## AcUN3 (space group Pm-3m)
DFT-r2SCAN results
actinium electric field gradient (Vzz): 0.00 ×10²¹ V/m²
uranium electric field gradient (Vzz): 0.00 ×10²¹ V/m²
nitrogen electric field gradient (Vzz): -2.13 ×10²¹ V/m²
EFG asymmetry parameter η at the N site: 0.00
magnitude of e²qQ/h at the N site: 1.05 MHz
maximum nitrogen nuclear quadrupole resonance (NQR) frequency: 0.789 MHz

## cubic Zn2TiMg(110) (space group Fm-3m, no. 225), 4.5-Å-thick slab
HSE12 results
calculated band gap: 0.00 eV

## LiIn2Ga4 (space group Fmmm)
DFT-r2SCAN results
magnetic moment: 0.00 μB/atom

## Ba2In2O5 (space group Ima2), Cr on In's site, site 4b at 0.25 0.56 0.03
DFT-HSE06 results
remark: further charges may be stable
(2+/1+) double donor level above the valence band: 0.84 eV
(2+/1+) double donor level below the conduction band: 1.35 eV

## trigonal Al5Ni4Co (space group P3m1, no. 156), under 8 GPa
PBEsol+SOC results
magnetic moment: 0.10 μB/atom

## monoclinic C10H18CaCl2F2N2O4 (space group P21, no. 4)
r2SCAN+rVV10 results
ΔHf: -0.69 eV per atom

## χ-phase Re24Hf5
DFT-r2SCAN results
shortest Re–Re distance: 2.50 Å
shortest Hf–Re bond length: 2.77 Å

## orthorhombic Zr2MnLaN4 (space group Cmcm, no. 63)
DFT-r2SCAN results
density of electronic states at εF: 0.25 per eV per atom